Simulation summary

Q: What does PET-MAD-S 1.6 (machine-learned potential) give for GeSn4S2Te3 (I4mm)?
A: The conventional cell volume is 578.2 Å³ and the number of formula units Z is 2.

Q: What does r2SCAN+D3(BJ)-ATM+SOC give for AsH2SbSr2 (Pm)?
A: The conventional cell volume (6 atoms) is 144.4 Å³.

Task: estimate the DFT (PBEsol) result for O2Ru (P4_2/mnm).
Answer: conventional cell volume 61.76 Å³ and number of formula units Z 2

Q: What does DFT (PBEsol) give for Ge3La5 (P6_3/mcm)?
A: The conventional cell volume is 466.1 Å³ and the number of formula units Z is 2.

Q: What does PET-OMat-S (machine-learned potential) give for CaAuCd3 (I4mm)?
A: The conventional cell volume is 249.8 Å³ and the number of formula units Z is 2.

Q: What does BEEF-vdW give for BeAl2Te4 (I-4)?
A: The conventional cell volume is 417.8 Å³, the number of formula units Z is 2 and the volume per atom is 29.84 Å³.

Q: What does MACE-MPA-0+D3(BJ) (machine-learned potential) give for Ce2O6Ti (P-3m1)?
A: The conventional cell volume is 107.9 Å³ and the number of atoms in the cell is 9.

Q: What does DFT-LDA give for Al2As3In (Imm2)?
A: The conventional cell volume is 286.5 Å³, the number of formula units Z is 2 and the volume per atom is 23.87 Å³.

Task: estimate the r2SCAN+U result for Ag3Cd2PuO6 (C2/m).
Answer: conventional cell volume 381.6 Å³ and number of formula units Z 2

Task: estimate the hybrid DFT (HSE06) result for FrCoF6 (R-3).
Answer: conventional cell volume (hexagonal axes) 458.0 Å³ and number of formula units Z 3

Task: estimate the HSEsol result for NO5Ta2Y (Pna2_1).
Answer: conventional cell volume (Z = 4) 429.8 Å³

Q: What does vdW-DF-C09 give for S6SeTeW4 (Cm)?
A: The conventional cell volume is 455.3 Å³, the number of formula units Z is 2 and the volume per atom is 18.97 Å³.

Q: What does DFT (r2SCAN) give for NiO4Sr2 (Pnma)?
A: The conventional cell volume is 407.7 Å³ and the number of formula units Z is 4.

Task: estimate the hybrid DFT (HSE06) result for BeGeAs2 (I-42d).
Answer: conventional cell volume 315.5 Å³, number of formula units Z 4 and volume per atom 19.72 Å³

Task: estimate the EAM (force field) result for Au9NiPt2 (C2/m).
Answer: conventional cell volume 387.4 Å³ and number of formula units Z 2

Q: What does DFT (PBEsol) give for CsRbZn2P2 (P-3m1)?
A: The conventional cell volume (6 atoms) is 157.7 Å³.

Q: What does DFT (r2SCAN) give for L21 MnPd2Sn?
A: The conventional cell volume is 260.8 Å³, the number of atoms in the cell is 16 and the volume per atom is 16.30 Å³.

Task: estimate the HSEsol result for Cr2Ta5V (I4/mmm).
Answer: conventional cell volume (Z = 2) 247.4 Å³

Q: What does PET-MAD-S 1.6+D3(BJ) (machine-learned potential) give for zinc-blende AsB?
A: The conventional cell volume is 108.1 Å³ and the number of formula units Z is 4.

Task: estimate the DFT (r2SCAN) result for NbPtB (Cmcm).
Answer: conventional cell volume 152.0 Å³, number of atoms in the cell 12 and volume per atom 12.67 Å³

Task: estimate the DFT (r2SCAN) result for CaBe2N2 (I4/mcm).
Answer: conventional cell volume (60 atoms) 639.6 Å³

Q: What does DFT (r2SCAN) give for CaMg4Y5 (P4/mmm)?
A: The conventional cell volume (Z = 1) is 297.2 Å³.

Q: What does DFT (PBE) give for fcc Co?
A: The conventional cell volume (4 atoms) is 43.59 Å³.

Q: What does DFT (r2SCAN) give for CoH6K3 (Fm-3m)?
A: The conventional cell volume (Z = 4) is 538.8 Å³.

Task: estimate the DFT (r2SCAN) result for Ag11AlF39Fe3Mg11O3 (P1).
Answer: conventional cell volume 815.3 Å³ and number of atoms in the cell 68

Task: estimate the DFT (PBEsol) result for STeZn2 (P4/mmm).
Answer: conventional cell volume 77.94 Å³, number of formula units Z 1 and volume per atom 19.49 Å³

Q: What does hybrid DFT (HSE06) give for TaTiHf4Si4 (P4/m)?
A: The conventional cell volume (Z = 1) is 171.3 Å³.

Task: estimate the DFT (r2SCAN) result for AuHg3 (Pm-3m).
Answer: conventional cell volume (4 atoms) 87.32 Å³

Task: estimate the hybrid DFT (HSE06) result for Bi4GaSi3Sn4 (Cm).
Answer: conventional cell volume 618.6 Å³, number of formula units Z 2 and volume per atom 25.78 Å³

Task: estimate the DFT-LDA result for MgZn5CdO7 (Cm).
Answer: conventional cell volume (28 atoms) 332.6 Å³

Q: What does DFT (PBEsol) give for AlHf4N4 (I4/m)?
A: The conventional cell volume (18 atoms) is 217.7 Å³.

Task: estimate the SevenNet-0 (machine-learned potential) result for HfO6Pb2Sn (P4/mmm).
Answer: conventional cell volume (Z = 1) 141.8 Å³